DFT results

LaNiO2 (P4/mmm) / r2SCAN / volume of the unit cell: 52.56 Å³ / number of atoms in the cell: 4